Formula & Symmetry & Functional & Result \\
\hline
AlB2P3 & P3m1 & PET-MAD-S 1.6 (machine-learned potential) & unit cell volume (6 atoms) 85.61 Å³ \\
LiNaB4O7 & Fdd2 & r²SCAN & unit cell volume 1914 Å³; number of formula units Z 16 \\
HfW3O8 & C2/m & GGA-PBEsol & unit cell volume (24 atoms) 273.6 Å³ \\
Lu4ZrN4 & C2/m & r²SCAN & unit cell volume 261.5 Å³; number of atoms in the cell 18; volume per atom 14.53 Å³ \\
Nb4N5 & I4/m & PET-OMat-S (machine-learned potential) & unit cell volume 207.7 Å³; number of atoms in the cell 18 \\
ZnCaSi2N4 & I-4 & GGA-PBEsol & unit cell volume 178.7 Å³; number of atoms in the cell 16 \\
YPb3 & Pm-3m & PET-OMAD-S (machine-learned potential) & unit cell volume 111.2 Å³; number of atoms in the cell 4 \\
W3Zr2TaC3 & P3m1 & rSCAN & unit cell volume (Z = 1) 124.8 Å³ \\
ScKS2 & P-3m1 & PET-MAD-S 1.6+D3(BJ) (machine-learned potential) & unit cell volume (Z = 1) 91.15 Å³; volume per atom 22.79 Å³ \\
NbTa & Pm-3m & GGA-PBE & unit cell volume 36.36 Å³; number of formula units Z 1 \\
Cu & Fm-3m & r²SCAN & unit cell volume (4 atoms) 45.72 Å³ \\
ordered CoNiGe0.5Si0.5 & P4mm & GGA-PBEsol & unit cell volume (6 atoms) 67.94 Å³; volume per atom 11.32 Å³ \\
TiMg2O4 & P-3m1 & GGA-PBEsol & unit cell volume (14 atoms) 158.5 Å³ \\
NiCo2Cu & I-4m2 & PET-OMat-S (machine-learned potential) & unit cell volume (Z = 2) 88.30 Å³ \\
Ga3NiNb12 & Pmmm & r²SCAN & unit cell volume 271.4 Å³; number of formula units Z 1 \\
Mn16SiGe & C2/m & r²SCAN & unit cell volume (36 atoms) 385.2 Å³ \\
Nb2NaO4 & P-6m2 & r²SCAN & unit cell volume (Z = 2) 180.2 Å³; volume per atom 12.87 Å³ \\
PtCoW & Imm2 & r²SCAN & unit cell volume 81.84 Å³; number of formula units Z 2; volume per atom 13.64 Å³ \\
MgKP & P4/nmm & HSE & unit cell volume (Z = 2) 149.6 Å³ \\
Ni2Co7 & P-31m & r²SCAN & unit cell volume 96.21 Å³; number of formula units Z 1 \\
Mo3Ta5 & P4/mmm & r²SCAN & unit cell volume 135.6 Å³; number of atoms in the cell 8; volume per atom 16.95 Å³ \\
HfFe2F8 & I-42m & r2SCAN+U & unit cell volume (Z = 2) 259.8 Å³ \\
NbLi3O4 & C2/m & WC & unit cell volume (Z = 2) 149.4 Å³; volume per atom 9.335 Å³ \\
beta-Ga2O3 & C2/m & HSE & unit cell volume 210.6 Å³; number of formula units Z 4 \\
MoTiSe4 & P-6m2 & PBE+D3(BJ) & unit cell volume 122.0 Å³; number of atoms in the cell 6 \\
Co7Ti6 & R-3m & r²SCAN & unit cell volume (hexagonal axes, 39 atoms) 510.5 Å³; volume per atom 13.09 Å³ \\
ZrSrN2 & R-3m & HSE & unit cell volume (hexagonal axes) 173.0 Å³; number of formula units Z 3; volume per atom 14.42 Å³ \\
Au3Na2KP2 & R-3m & HSE & unit cell volume (hexagonal axes, 24 atoms) 571.8 Å³; volume per atom 23.82 Å³ \\
NaMgF3 & Pnma & GGA-PBEsol & unit cell volume 226.2 Å³; number of formula units Z 4; volume per atom 11.31 Å³ \\
GeSi3 & I-42d & GGA-PBEsol & unit cell volume 330.2 Å³; number of formula units Z 4 \\
Pb2LiKS3 & Cm & HSE & unit cell volume (14 atoms) 448.4 Å³ \\
ordered Mg0.5Zn0.5S0.25Te0.75 & Pmm2 & MACE-MPA-0 (machine-learned potential) & unit cell volume (8 atoms) 235.0 Å³; volume per atom 29.38 Å³ \\